DFT results

1. Sc6PtAl3 in P21/m: r²SCAN N(EF) 0.78 per eV per atom
2. orthorhombic Zr₂Rh₃Pd₃ in Pmmm, #47: r²SCAN N(EF) 0.77 per eV per atom